Computed values

compound  space group  system  functional  result
Pt2VGe  Pmma  -  DFT-r2SCAN  density of states at the Fermi level with spin-orbit coupling 0.54 per eV per atom
Sn2PbSi  I-42d  +2% uniaxial strain along [110]  DFT-r2SCAN  lowest zone-center optical phonon frequency (negative if imaginary) 34.94 1/cm
BaCuAs  I41md  (110) surface, film thickness 9.4 Å  HISS  computed band gap 1.26 eV
Zn4P6N12S  I-43m  -  DFT-r2SCAN  longitudinal piezoelectric e constant maximised over direction 0.13 C m⁻²; maximum longitudinal piezoelectric strain constant 0.6 pC/N; maximum shear piezoelectric charge constant 1.1 pC/N; hydrostatic piezoelectric strain coefficient (magnitude) 0.0 pC/N; highest longitudinal piezoelectric coefficient g 8.9 mV m/N; maximum piezoelectric coupling k² for the thickness mode 0.1 %
Rb2Hg3Cl8  C2/m  -  DFT-HSE06  computed minimum vertical gap between the valence and conduction bands 4.30 eV; computed SOC-corrected band gap 4.14 eV; computed min. direct gap (incl. SOC) 4.27 eV
LaCu10Ag  Pmmm  -  DFT-r2SCAN  imaginary part of the interband dielectric function at 3 eV 11; imaginary part of the interband dielectric function at 5 eV 5.3
Cu2Ge  I4/mmm  -  DFT-r2SCAN  absorption cross section per particle volume (C_abs/V) for a small sphere immersed in water, 400 to 700 nm 14 μm²/μm³; absorption cross section per particle volume (C_abs/V) for a small sphere immersed in water, 700 to 1350 nm 4.2 μm²/μm³
Fr2KPbF6  Fm-3m  -  DFT-r2SCAN  splitting between the top valence band and the next same-spin band 2.92 eV
La2NiO4  I4/mmm  (101) surface, ending in NiO over O, from the bulk band edges  DFT-HSE06  surface electron affinity (EA) 2.41 eV
Fe4Pt5Zn  P4/mmm  -  DFT-r2SCAN  net magnetization 1.21 T; spin polarization ratio at the Fermi level -52 %
RaBe2P2  I4/mmm  (100) surface, film thickness 11.3 Å  DFT-HSE06  E_surf 0.76 J m-2
ZrTiSe4  P2/m  Ga substituting for Ti, 1 in 4  DFT-r2SCAN  density of states N(E) averaged over approximately EF ± 0.4 eV 0.236 states/eV per atom